Calculated properties

The (0001) surface of NiTe in R-3m was studied in RPA, on RPBE's structures, where its ΔE_ads of OH at the RPA level equals 1.23 eV.